Crystal  Symmetry  Method  Remark  Result
Cl6Hg3SnTe2  C2/m  r2SCAN+rVV10  -  V_zz(Sn) -1.49 ×10²¹ V/m²; η_Q(Sn) 0.28; V_zz(Te) -28.6 ×10²¹ V/m²; η_Q(Te) 0.64
Ba2Cs2OTe2  I4/mmm  derived from G0W0@HSE06  -  E_g(G0W0) − E_g(HSE06) 1.12 eV
(111)-oriented BCd2O5Tl surface  P2/m  r2SCAN  -  E_surf 0.66 J m-2
amorphous Ta68Al32 oxide  -  r2SCAN+rVV10  a learned potential made the glass  k_min(300 K) in the Cahill-Pohl model 0.84 W/(m·K); high-temperature minimum thermal conductivity (Cahill model) 0.91 W/(m·K); v_L 4.30 km s⁻¹; shear wave velocity 2.40 km s⁻¹
CaNi2InZn2  P-3m1  vdW-DF2  without LO-TO splitting  ω_max(Γ) 182 cm^-1
CrLa4OSe6  Pmn21  r2SCAN  -  E_above_hull 25 meV atom⁻¹; cohesive energy (E_coh) 5.38 eV per atom; density 6.18 g/cc
C3GaHf4  P63/mmc  r2SCAN  -  optical dielectric constant (real part, 633 nm) 3.9; imaginary permittivity ε″ at 633 nm 23
TlAgPuCl5  C2/c  r2SCAN+U  -  V_zz(Tl) 10.8 ×10²¹ V/m²; η_Q(Tl) 0.85; V_zz(Ag) -3.81 ×10²¹ V/m²; η_Q(Ag) 0.83
C8H24Cl2CuN4O8  P-1  r2SCAN+rVV10  -  second-order elastic constant C44 8.8 GPa; second-order elastic constant C55 6.7 GPa; second-order elastic constant C66 7.5 GPa; second-order elastic constant C14 0.0 GPa; second-order elastic constant C15 3.3 GPa; second-order elastic constant C16 2.4 GPa
LiGa (111) [Fd-3m]/GeTe (111) [Fm-3m] interface  -  r2SCAN+rVV10  this method failed a lab check: work of separation  separation work 1.04 J m-2
Al3CuLu2  Cm  HSE06  without LO-TO splitting  ω_max(Γ) 364 cm^-1
Pd8SnTe2  C2/m  r2SCAN  -  ε_2 at 3 eV excluding the intraband (Drude) term 9.6; ε_2 at 5 eV excluding the intraband (Drude) term 5.7